monoclinic Cs$_4$V$_2$S$_7$ (C2/m, #12) | r²SCAN+rVV10 shifted to the HSE06 gap | calculated optical absorption onset relative to E$_g$ 0.03 eV | direct absorption edge (α = 10 μm⁻¹) 2.27 eV | absorption coefficient at 589 nm from direct transitions 2.2 per μm | theoretical maximum power conversion efficiency of a 0.5 μm thick solar cell from direct absorption 20.9 %
C4H6N4O3S2 (P-1) | r²SCAN+rVV10 | energy spacing of the two uppermost valence bands 0.04 eV
monoclinic GeSiS$_3$ (P2$_1$/c, #14) | DD-r²SCANH with spin-orbit coupling | calculated bandgap 3.5 eV
rhombohedral Rh$_4$CuGa$_3$ (R$\bar{3}$m, #166) | DFT-r2SCAN | stiffness matrix element C$_{11}$ 343 GPa | stiffness matrix element C$_{12}$ 160 GPa | stiffness matrix element C$_{13}$ 141 GPa | stiffness matrix element C$_{33}$ 351 GPa | stiffness matrix element C$_{44}$ 81.0 GPa | stiffness matrix element C$_{14}$ -20.3 GPa
(100) eta-carbide-type Zr$_4$Pd$_2$O surface | DFT-r2SCAN | surface energy 1.9 J/m2
orthorhombic Ni$_3$VTe$_2$Se$_2$ (Cmm2, #35) | DFT-r2SCAN | bulk elastic modulus 41 GPa
triclinic C$_4$S$_3$Cl$_4$ (P$\bar{1}$, #2) | r²SCAN+rVV10 | C 2p orbital occupancy per atom 3.0 | S 3p orbital occupancy per atom 3.8 | band center ε_3p − E$_{VBM}$ of occupied S states -3.59 eV | Cl 3p orbital occupancy per atom 5.1 | band center ε_3p − E$_{VBM}$ of occupied Cl states -3.53 eV
orthorhombic Sr$_2$YGaCr$_2$O$_7$ (Ima2, #46) | r²SCAN+U | conduction-band density-of-states effective mass 0.63 mₑ | effective density of states for electrons at T = 300 K 1.2e+19 cm^-3 | E(next same-spin CB) − E(lowest CB) 0.81 eV | hole effective mass 1.5 mₑ | density-of-states mass m$_d$* for holes 6.6 mₑ | effective density of states for holes at T = 300 K 4.2e+20 cm^-3
tetragonal Li$_3$MgNiO$_2$F$_3$ (I4mm, #107) | DFT-r2SCAN | E$_{form}$ -2.7 eV per atom
monoclinic Zr$_3$SnSe$_2$Te$_6$ (P2/m, #10) | mBEEF | calculated bandgap 0.0 eV
tetragonal Hf$_6$TiMnPd$_4$ (I4mm, #107), +4.5% shear strain between [110] and [001] | mBEEF (remark: not the ground state; doubtful) | calculated bandgap 0.0 eV
monoclinic Sc$_6$O$_5$ (C2/m, #12) | DFT-r2SCAN | shortest Sc–O distance 2.20 Å
VSeCl (C2/m) | rVV10 (remark: doubtful) | a 13.03 Å | β (conventional cell) 105.9 deg
tetragonal CaMg$_8$Pd$_4$ (I4/mmm, #139) | DFT-r2SCAN | width of the photon-energy range with hyperbolic dispersion 0.00 eV | average interband contribution to Im(ε) in the 800–2500 nm range 34
YB12 on F-terminated diamond(110) | DFT-r2SCAN | energy per unit interface area -2.63 J/m2
monoclinic K$_3$VO$_3$Se (P2$_1$/m, #11) | DFT-r2SCAN | energy spacing of the two uppermost valence bands 0.00 eV
monoclinic Cs$_3$In$_2$GaSb$_{12}$ (C2, #5) | DFT-r2SCAN | bulk elastic modulus 15 GPa
Cu2PuO2(PO4)2 (C2/m) | DFT-r2SCAN | stiffness matrix element C$_{46}$ -20.0 GPa
orthorhombic MgW$_2$O$_6$ (Pmn2$_1$, #31) | r²SCAN+U | ⟨V$_{Bader}$⟩(Mg) 4.8 Å^3 | ⟨V$_{Bader}$⟩(W) 9.8 Å^3 | ⟨V$_{Bader}$⟩(O) 13.3 Å^3
(001) monoclinic Ca$_4$O$_3$F$_2$ surface (C2/m, #12), 14.3 Å film | DFT-r2SCAN | calculated minimum vertical band gap 4.487 eV
monoclinic Y$_4$CoRh (C2/c, #15) | DFT-r2SCAN (remark: metallic, and in good metals electrons carry most of the heat) | Pugh's ductility index (B/G) 3.41 | P-wave velocity V$_P$ 3.72 km s⁻¹ | v$_t$ 1.71 km s⁻¹ | average acoustic velocity 1.92 km s⁻¹ | Debye temperature 196 K | minimum phonon thermal conductivity 0.47 W/(m·K)
ZrPtGe (F-43m), at 300 K | DFT-r2SCAN | phonon thermal conductivity 14 W/(m·K) | lattice contribution to thermal conductivity in the isotopically pure limit 15 W/(m·K) | lattice thermal conductivity including grain-boundary scattering (100 nm grains) 7.5 W/(m·K) | lattice thermal diffusivity 7.1 mm²/s | constant-volume heat capacity 2.00 MJ/(m³ K) | anharmonic phonon linewidth as a percentage of phonon frequency (weighted by heat capacity) 0.46
Cs4TeS (P4/mmm) | r²SCAN+rVV10 | E$_{hull}$ 34 meV/atom | crystal binding energy relative to isolated atoms 2.68 eV per atom | ρ$_{calc}$ 3.79 g/cc | formation energy with SOC -1.233 eV per atom
trigonal Ba$_{10}$(PO$_4$)$_6$S (P$\bar{3}$, #147), free holes | HSE06 + spin-orbit coupling (remark: The holes are so heavy that they may hop rather than move in bands, which the calculation assumes) | S at carrier concentration 1e+18 cm⁻³ and T = 300 K 720 uV/K | S at carrier concentration 1e+19 cm⁻³ and T = 300 K 521 uV/K | S at carrier concentration 1e+20 cm⁻³ and T = 300 K 322 uV/K | S at carrier concentration 1e+21 cm⁻³ and T = 300 K 117 uV/K
rhombohedral CaZnAsCl (R$\bar{3}$m, #166) | r²SCAN+rVV10 shifted to the HSE06 gap | n$_{⊥c}$ (λ = 589 nm) 2.90 | index of refraction for c-polarized light (589 nm) 2.64
C6H18Cl4MnN2 (P21/c) | r²SCAN+rVV10 | ⟨V$_{Bader}$⟩(N) 12.5 Å^3 | ⟨V$_{Bader}$⟩(H) 5.8 Å^3 | ⟨V$_{Bader}$⟩(Mn) 11.1 Å^3 | ⟨V$_{Bader}$⟩(C) 8.4 Å^3 | ⟨V$_{Bader}$⟩(Cl) 30.2 Å^3
CsLiOsO4 (I-4) | vdW-DF3-opt1 | volume 20 Å^3/atom
Sr2In (Pnma) | DFT-r2SCAN | shear elastic modulus 11.6 GPa | Young modulus 29.6 GPa | Poisson's ratio 0.28 | ρ$_{calc}$ 4.08 g/cc | bulk modulus under hydrostatic loading 21.5 GPa | universal anisotropy 0.82
tetragonal Sr$_2$NiPt$_4$Sb$_3$ (P$\bar{4}$m2, #115) | DFT-r2SCAN | calculated bandgap 0.0 eV
AlAs0.3125Sb0.6875/Hg0.375Zn0.625S0.25Se0.75 on InP(110) | HSE06 + spin-orbit coupling (remark: this method failed a lab check: barrier for electrons) | ΔE$_c$ (Hg$_{0.375}$Zn$_{0.625}$S$_{0.25}$Se$_{0.75}$ relative to AlAs$_{0.3125}$Sb$_{0.6875}$) -0.923 eV
orthorhombic Ti$_3$Pt$_5$ (Fmmm, #69) | DFT-r2SCAN | density of states at the Fermi level 0.45 per eV per atom
(101) orthorhombic PrNiGe surface (Pnma, #62), no spin | DFT-r2SCAN | surface energy 0.8 J/m2